Cs5TlF6 (C2/m) | DFT (r2SCAN) | Tl–F nearest-neighbor distance: 2.85 Å | Cs–F nearest-neighbor distance: 2.95 Å
Al1 Ga1 Ir1 Rh1 (F-43m) | DFT (r2SCAN) | Ir–Al nearest-neighbor distance: 2.60 Å | Ir–Ga nearest-neighbor distance: 2.60 Å | Rh–Ga nearest-neighbor distance: 2.60 Å
K3 S6 Sr2 U1 (C2/m) | r2SCAN+rVV10 | U–S nearest-neighbor distance: 2.65 Å | Sr–S nearest-neighbor distance: 2.97 Å | K–S nearest-neighbor distance: 3.13 Å
Br7 Nb3 S1 (P3m1) | r2SCAN+rVV10 | Nb–S nearest-neighbor distance: 2.39 Å | Nb–Br nearest-neighbor distance: 2.55 Å
Ni7GeSb2P2 (I4/mmm) | DFT (r2SCAN) | Ni–P nearest-neighbor distance: 2.18 Å | Ni–Ge nearest-neighbor distance: 2.52 Å | nearest-neighbour Ni–Ni distance: 2.52 Å | Ni–Sb nearest-neighbor distance: 2.57 Å
Pt2AuZn5 (I4/mmm) | DFT (r2SCAN) | Pt–Zn nearest-neighbor distance: 2.59 Å | Au–Zn nearest-neighbor distance: 2.70 Å
B1 F5 Ni1 (C2/c) | r2SCAN+U | B–F nearest-neighbor distance: 1.40 Å | Ni–F nearest-neighbor distance: 1.90 Å
B2 Ca1 Ir2 Rh1 (Cmmm) | DFT (r2SCAN) | Ir–B nearest-neighbor distance: 2.18 Å | Rh–B nearest-neighbor distance: 2.18 Å | nearest-neighbour Ca–Ca distance: 2.92 Å
Hf6 Mn1 Te2 (P-62m) | DFT (r2SCAN) | Hf–Mn nearest-neighbor distance: 2.59 Å | Hf–Te nearest-neighbor distance: 2.97 Å
Co1 Ta1 Te4 (Pmn2₁) | r2SCAN+rVV10 | Co–Te nearest-neighbor distance: 2.54 Å | Ta–Te nearest-neighbor distance: 2.63 Å
Ag1 Mn5 Pd6 (Immm) | DFT (r2SCAN) | Mn–Pd nearest-neighbor distance: 2.66 Å | Pd–Ag nearest-neighbor distance: 2.78 Å
Ga3 Pd1 Y3 (C2/m) | DFT (r2SCAN) | Pd–Ga nearest-neighbor distance: 2.53 Å | nearest-neighbour Ga–Ga distance: 2.58 Å | Y–Ga nearest-neighbor distance: 3.04 Å
Gd6SeO12 (R-3) | DFT (r2SCAN) | Se–O nearest-neighbor distance: 1.85 Å | Gd–O nearest-neighbor distance: 2.21 Å
Rh2 Sr2 Zn3 (C2/m) | DFT (r2SCAN) | Rh–Zn nearest-neighbor distance: 2.56 Å | Sr–Rh nearest-neighbor distance: 3.03 Å
β-Mn-type Mo₃Co₂N | DFT (r2SCAN) | Mo–N nearest-neighbor distance: 2.08 Å | nearest-neighbour Co–Co distance: 2.45 Å
C10H7NO2 (P-1) | r2SCAN+rVV10 | C–H nearest-neighbor distance: 1.08 Å | C–O nearest-neighbor distance: 1.20 Å | C–N nearest-neighbor distance: 1.30 Å | nearest-neighbour C–C distance: 1.35 Å
Hf1 N4 Ti2 (Cmcm) | DFT (r2SCAN) | Ti–N nearest-neighbor distance: 2.00 Å | Hf–N nearest-neighbor distance: 2.12 Å
Ca10AlTi8NbSi10O50 (P-1) | DFT (r2SCAN) | Si–O nearest-neighbor distance: 1.62 Å | Al–O nearest-neighbor distance: 1.83 Å | Ti–O nearest-neighbor distance: 1.85 Å | Nb–O nearest-neighbor distance: 1.89 Å | Ca–O nearest-neighbor distance: 2.26 Å
Al1 Eu1 O6 Te1 (P312) | DFT (r2SCAN) | Al–O nearest-neighbor distance: 1.91 Å | Te–O nearest-neighbor distance: 1.92 Å | Eu–O nearest-neighbor distance: 2.36 Å
Rb3Tl2PaO6 (P-3m1) | DFT (r2SCAN) | Pa–O nearest-neighbor distance: 2.15 Å | Tl–O nearest-neighbor distance: 2.21 Å | Rb–O nearest-neighbor distance: 2.98 Å
N2 Np1 (Fm-3m) | DFT (r2SCAN) | Np–N nearest-neighbor distance: 2.26 Å
Fr2IrF6 (I4/mmm) | DFT (r2SCAN) | Ir–F nearest-neighbor distance: 1.93 Å | Fr–F nearest-neighbor distance: 3.23 Å
LiCu3Br4 (I-42m) | DFT (r2SCAN) | Cu–Br nearest-neighbor distance: 2.45 Å | Li–Br nearest-neighbor distance: 2.52 Å
Cd1 Ir2 O6 (P-31m) | DFT (r2SCAN) | Ir–O nearest-neighbor distance: 1.96 Å | Cd–O nearest-neighbor distance: 2.31 Å
Bi2 H1 Li1 Sr3 (Pnma) | r2SCAN+rVV10 | Li–H nearest-neighbor distance: 2.14 Å | Sr–H nearest-neighbor distance: 2.57 Å | Li–Bi nearest-neighbor distance: 2.85 Å
Ni2 Si3 Y2 (Cmcm) | DFT (r2SCAN) | nearest-neighbour Si–Si distance: 2.37 Å | Ni–Si nearest-neighbor distance: 2.39 Å | Y–Ni nearest-neighbor distance: 2.83 Å | Y–Si nearest-neighbor distance: 2.87 Å
Au1 Mn1 (P4/mmm) | DFT (r2SCAN) | Mn–Au nearest-neighbor distance: 2.78 Å
Cr1 O6 Se1 Y1 (P-31c) | r2SCAN+U | Se–O nearest-neighbor distance: 1.80 Å | Cr–O nearest-neighbor distance: 1.97 Å | Y–O nearest-neighbor distance: 2.29 Å
Au8Zn2Si (Immm) | DFT (r2SCAN) | Au–Si nearest-neighbor distance: 2.46 Å | Au–Zn nearest-neighbor distance: 2.71 Å | nearest-neighbour Au–Au distance: 2.79 Å
Hf1 Ti5 Zn6 (Immm) | DFT (r2SCAN) | Ti–Zn nearest-neighbor distance: 2.67 Å | Hf–Zn nearest-neighbor distance: 2.79 Å
Al1 Co2 Nd2 (Immm) | DFT (r2SCAN) | nearest-neighbour Co–Co distance: 2.41 Å | Co–Al nearest-neighbor distance: 2.55 Å | Nd–Co nearest-neighbor distance: 3.04 Å
ordered Cs₀.₅K₁.₅Te (Pmc2₁) | r2SCAN+rVV10 | K–Te nearest-neighbor distance: 3.37 Å | Cs–Te nearest-neighbor distance: 3.80 Å